Computed values

When hexagonal LaNiAs (P6₃/mmc, no. 194) (using the LaNiSb cell parameters) is calculated with PBEsol+DMFT, the electronic specific heat coefficient is 3.063 mJ/(mol K²).